Simulation summary

| compound | symmetry | method | result |
|---|---|---|---|
| rhombohedral tungsten disulfide | - | MACE-MPA-0+D3(BJ) (machine-learned potential) | unit cell volume (hexagonal axes, 9 atoms) 159.1 Å³ |
| Sr2CeN2Cl2 | No. 139 | r²SCAN | unit cell volume 308.3 Å³; number of formula units Z 2 |
| NbB4 | No. 194 | LDA | unit cell volume 85.14 Å³; number of formula units Z 2; volume per atom 8.514 Å³ |
| YbGe2VO7 | P1 | r²SCAN+U | unit cell volume 136.2 Å³; number of atoms in the cell 11 |
| CaNiSi2 | No. 166 | r²SCAN+rVV10 | unit cell volume (hexagonal axes, 12 atoms) 206.7 Å³ |
| CuNiZn2Ge | No. 10 | HSEsol | unit cell volume (10 atoms) 136.8 Å³ |
| Sc2ZrIn | No. 123 | PBEsol | unit cell volume (4 atoms) 89.11 Å³ |
| Ag2ZnPbTe4 | I-4 | HSE06 | unit cell volume 530.8 Å³; number of formula units Z 2 |
| magnesium aluminate (MgAl2O4) | No. 91 | r²SCAN | unit cell volume (Z = 4) 258.7 Å³ |
| β-PtO2 | Pnnm | r²SCAN | unit cell volume 64.32 Å³; number of atoms in the cell 6 |
| MgRhTe | No. 216 | r²SCAN+rVV10 | unit cell volume (12 atoms) 238.0 Å³ |
| Mo2S3 | P21/m | revTPSS | unit cell volume 163.0 Å³; number of atoms in the cell 10; volume per atom 16.30 Å³ |
| Ba3RhBi | Pm-3m | r²SCAN+rVV10 | unit cell volume 192.3 Å³; number of atoms in the cell 5 |
| Na2AuSb | Cmcm | r²SCAN | unit cell volume 411.0 Å³; number of atoms in the cell 16 |
| Nb3Ir | No. 223 | r²SCAN | unit cell volume 136.4 Å³; number of atoms in the cell 8 |
| RbNbTe2 | No. 187 | r²SCAN | unit cell volume (4 atoms) 118.8 Å³ |
| LiAl3ON3H | C2/m | r²SCAN | unit cell volume (36 atoms) 356.8 Å³; volume per atom 9.910 Å³ |
| Th6MnHg2 | No. 189 | r²SCAN | unit cell volume 253.0 Å³; number of formula units Z 1; volume per atom 28.11 Å³ |
| ScCoSiC | Pmc21 | r²SCAN+rVV10 | unit cell volume (Z = 6) 323.4 Å³; volume per atom 13.47 Å³ |
| Cu3AsSe4 | No. 31 | r²SCAN | unit cell volume 341.4 Å³; number of atoms in the cell 16 |
| Ni2Ge3O8 | No. 12 | CHGNet 0.3.0 (machine-learned potential) | unit cell volume 277.3 Å³; number of atoms in the cell 26 |
| ZnCr2TiO6 | No. 146 | r²SCAN+U | unit cell volume (hexagonal axes) 300.9 Å³; number of formula units Z 3 |
| Y8As3I8 | No. 166 | PBE | unit cell volume (hexagonal axes, Z = 3) 2055 Å³ |
| lithium metaarsenate (LiAsO3) | No. 161 | r²SCAN | unit cell volume (hexagonal axes, 30 atoms) 255.3 Å³; volume per atom 8.510 Å³ |